spinel MgSc2Se4
functional: PBEsol, with HSE06's band energies
acoustic phonons' share of the electrons' resistance, to the nearest 5%: 0.00 %
momentum relaxation time of electrons: 22 fs
electron mobility from full matrix elements, along the best axis: 78 cm²/(V s)
size of the Seebeck coefficient with 10¹⁸ electrons per cm³, by that model: 350 μV/K
electrons' density-of-states mass on HSE06's bands: 0.45 mₑ
weighted electron mobility, the mobility times the density-of-states mass to the power 3/2: 24 cm²/(V s)